First-principles data

Y$_4$FeGa$_6$Ge$_6$ in #229
functional: GGA-PBE
unit-cell volume: 640.9 Å³
number of atoms in the cell: 34

ZrB in #63
functional: r²SCAN
conventional cell volume (8 atoms): 108.3 Å³

V$_5$Au in #10
functional: HSE
unit cell volume: 81.99 Å³
number of atoms in the cell: 6

NbSnSe$_4$ in #12
functional: rev-vdW-DF2
cell volume: 293.8 Å³
number of formula units Z: 2

In$_3$GaP$_3$Sb in #38
functional: SevenNet-0 (machine-learned potential)
cell volume: 435.7 Å³
number of atoms in the cell: 16

ZnNiO2 in R-3m
functional: GGA-PBE
cell volume (hexagonal axes): 116.8 Å³
number of atoms in the cell: 12

Pt$_2$Te$_3$ in #166
functional: rev-vdW-DF2
unit cell volume (hexagonal axes): 726.3 Å³
number of formula units Z: 6
volume per atom: 24.21 Å³

ZnSb$_2$F$_8$ in #12
functional: rev-vdW-DF2
cell volume: 323.4 Å³
number of formula units Z: 2

ZnMo2O6 in P321
functional: r²SCAN
unit cell volume (27 atoms): 290.0 Å³

Cd2Zn2S3Se in Amm2
functional: r²SCAN
unit cell volume (16 atoms): 369.8 Å³
volume per atom: 23.12 Å³

NbAl$_2$ in #181
functional: r²SCAN
cell volume V (Z = 3): 151.1 Å³
volume per atom: 16.79 Å³

rutile NiF$_2$ in #136
functional: RPBE
unit cell volume (6 atoms): 72.54 Å³
volume per atom: 12.09 Å³

Zn3SSeTe in Cm
functional: r²SCAN
cell volume (Z = 2): 280.9 Å³

Ba$_2$Li$_6$In in #164
functional: HSE
volume of the unit cell: 263.4 Å³
number of formula units Z: 1

TiNb$_5$Mo$_6$ in #71
functional: r²SCAN
volume of the conventional unit cell (Z = 2): 396.2 Å³

oP10-FeB$_4$
functional: GGA-PBE
unit cell volume (10 atoms): 71.76 Å³

Tm$_2$Cu$_9$Mn$_3$P$_7$ in #6
functional: GGA-PBE
conventional cell volume: 294.2 Å³
number of atoms in the cell: 21

Y3Sc3Ta2O14 in C2
functional: r²SCAN
volume of the unit cell: 551.0 Å³
number of atoms in the cell: 44

Ca$_2$Cu$_2$Si in #15
functional: r²SCAN
conventional cell volume (Z = 4): 390.2 Å³

Ag$_3$In$_3$Bi$_2$ in #6
functional: GGA-PBEsol
unit cell volume (Z = 1): 190.3 Å³

scheelite-type HoVO$_4$
functional: GGA-PBEsol
volume of the conventional unit cell: 277.2 Å³
number of formula units Z: 4

Sc$_4$AsP$_2$Te in #65
functional: PET-OMat-S (machine-learned potential)
cell volume V: 334.5 Å³
number of formula units Z: 2

CoSe in #186
functional: r2SCAN+rVV10
conventional cell volume (4 atoms): 83.56 Å³

Ga$_3$BP$_4$ in #115
functional: GFN1-xTB (tight binding)
unit-cell volume: 158.3 Å³
number of atoms in the cell: 8

Ba$_2$GaTaO$_6$ in #123
functional: r²SCAN
volume of the conventional unit cell: 133.1 Å³
number of atoms in the cell: 10
volume per atom: 13.31 Å³

BaSrTi$_2$O$_6$ in #25
functional: r²SCAN
cell volume V: 124.6 Å³
number of atoms in the cell: 10

CsSnClI$_2$ in #47
functional: PET-OMAD-S (machine-learned potential)
unit cell volume: 202.4 Å³
number of formula units Z: 1
volume per atom: 40.47 Å³

CaLa$_3$Ga$_2$ in #26
functional: r²SCAN
unit cell volume: 353.3 Å³
number of formula units Z: 2
volume per atom: 29.44 Å³

KFeGeO$_4$ in #159
functional: PBE+U
volume of the conventional unit cell (Z = 2): 241.1 Å³

TiSiO4 in I41/a
functional: HSE
unit cell volume (Z = 4): 210.4 Å³

LaIrZn in P-6m2
functional: LDA
volume of the unit cell (3 atoms): 62.33 Å³
volume per atom: 20.78 Å³

C$_2$GeSi$_5$ in #8
functional: GGA-PBE
unit cell volume: 247.6 Å³
number of formula units Z: 2
volume per atom: 15.48 Å³